Compound; Space group; Functional; Mean interband ε2 from 800 to 2500 nm
Zr2PdZn16; R3m; r2SCAN; 42
Ti2AuAl3; R-3m; r2SCAN; 33
Ti2Co; Cmcm; r2SCAN; 45
CaNiAgGe2; I-4m2; r2SCAN; 19
Zr4Ga2Al9Si; Pmmm; r2SCAN; 26
Ru5ZnAl6; Immm; r2SCAN; 29
B2 PdAl; -; r2SCAN; 0.48
ordered Mg0.5Zn0.5Zr3; P4/mmm; r2SCAN; 52
Sc2MgSn3; C2/c; r2SCAN; 42
Ag4ZnAl2; R-3m; r2SCAN; 26
Ca5Au2In; I4/mcm; r2SCAN; 35
TiSn; Pnma; r2SCAN; 36
CaAu8Al2; C2/m; r2SCAN; 49
CoNiPt4; P4/mmm; r2SCAN; 49
Ta2Cr3Co; R-3m; r2SCAN; 43
La2RhAg; R3m; r2SCAN; 32
MgHfSb; P4/nmm; r2SCAN; 3.7
Mg2Pt3Cu2; Cmmm; r2SCAN; 31
HfTaIr2; P4/mmm; r2SCAN; 20
Pd6Cu5Zn; Cmmm; r2SCAN; 23
Ag3TeS3; P21/m; r2SCAN; 6.4
Hf2MnRu; P4/mmm; r2SCAN; 29
Ca2MgPt2Ge3; Cm; r2SCAN; 29
Ag6InGa; R-3; r2SCAN; 55
Zr4AlC3; P63/mmc; r2SCAN; 24
Sc3Ir4P4; Immm; r2SCAN; 19
CuSe2; P63/mmc; r2SCAN; 15
Y2ZrRu; Imm2; r2SCAN; 36
Pd2InGa2; P-3m1; r2SCAN; 17
Pd8AgTe2; C2/m; r2SCAN; 46
Ca3Hf2ZrP6; C2/m; r2SCAN; 8.3
NbRh5Ge; P4/mmm; r2SCAN; 39